First-principles data

crystal  space group  theory  remark  result
cubic Y4CuZn3  No. 229  r²SCAN  -  conventional cell volume (16 atoms) 354.9 Å³
monoclinic Ag5InO4  No. 10  GGA-PBEsol  -  cell volume 135.6 Å³; number of atoms in the cell 10
cubic Ni3ZnO4  No. 223  r²SCAN  -  volume of the conventional unit cell (Z = 2) 147.9 Å³
trigonal V6CN5  No. 164  LDA  -  cell volume V 100.5 Å³; number of atoms in the cell 12
orthorhombic Cs4Na2Ir2O9  No. 69  r²SCAN  -  cell volume (Z = 4) 1371 Å³
AsSeCl  P21/m  optB88-vdW  -  conventional cell volume 149.5 Å³; number of atoms in the cell 6
TiV12  I4/m  GGA-PBE  -  conventional cell volume (Z = 2) 357.0 Å³
monoclinic CaCo4O8  No. 12  r2SCAN+U  -  volume of the unit cell 237.9 Å³; number of atoms in the cell 26; volume per atom 9.150 Å³
tetragonal TiRh  No. 123  rev-vdW-DF2  -  unit cell volume 29.38 Å³; number of atoms in the cell 2; volume per atom 14.69 Å³
orthorhombic TaP  No. 63  HSE06  -  cell volume (Z = 4) 120.6 Å³
orthorhombic LaAu  No. 62  HSE06+D3  -  unit-cell volume (Z = 4) 208.7 Å³
monoclinic Ag2In2SiS6  No. 9  r2SCAN+rVV10  -  cell volume (44 atoms) 991.8 Å³
defect chalcopyrite CdGa2S4  I-4  r²SCAN  -  cell volume V (Z = 2) 319.9 Å³
orthorhombic Ba2GeTe4  No. 40  HSE06  -  volume of the conventional unit cell 1119 Å³; number of formula units Z 4
trigonal CuVF3  No. 143  r2SCAN+U  -  conventional cell volume 985.6 Å³; number of atoms in the cell 80; volume per atom 12.32 Å³
trigonal Pd3AuSn2  No. 164  PET-OMat-S (machine-learned potential)  -  unit cell volume 107.1 Å³; number of formula units Z 1
CsCu3S3  Pm-3n  r²SCAN  -  volume of the conventional unit cell 277.2 Å³; number of atoms in the cell 14; volume per atom 19.80 Å³
AlB2-type HfB2  No. 191  GGA-PBEsol  -  cell volume 29.19 Å³; number of atoms in the cell 3
ZrIrGa  Pnma  GGA-PBE  -  cell volume V (12 atoms) 210.4 Å³
monoclinic WRe3P6Sb2  No. 8  SevenNet-l3i5 (machine-learned potential)  doubtful: it relaxed to a cell whose proportions differ from the given one's by over 8%  cell volume 388.5 Å³; number of formula units Z 2
TaNi3  Pmmn  SevenNet-0 (machine-learned potential)  -  unit cell volume (8 atoms) 98.70 Å³
rhombohedral Mg2TiSnO6  No. 146  MACE-MPA-0 (machine-learned potential)  -  cell volume (hexagonal axes) 336.4 Å³; number of formula units Z 3; volume per atom 11.21 Å³
rhombohedral Na2PbSnCl6  No. 146  CHGNet 0.3.0 (machine-learned potential)  -  volume of the conventional unit cell (hexagonal axes, Z = 3) 864.7 Å³
HfRuTi2O8  C2/m  GGA-PBEsol  -  unit-cell volume (24 atoms) 261.2 Å³